{"compound": "rhombohedral MnNi2SeO6", "space_group": "R3", "method": "PBE+U", "remark": "another spin order may be lower", "total spin moment [μB per formula unit]": 5.0}
{"compound": "tetragonal Na5AgBi2 intermetallic", "space_group": "I-42d", "method": "r²SCAN+rVV10", "total spin moment [μB per formula unit]": 0.00}
{"compound": "CoIrO3", "space_group": "P-421m", "method": "r²SCAN+U", "total spin moment [μB per formula unit]": 0.08}
{"compound": "triclinic zirconium tantalum vanadium carbide Zr7Ta8VC16", "space_group": "P-1", "method": "r2SCAN meta-GGA", "total spin moment [μB per formula unit]": 0.00}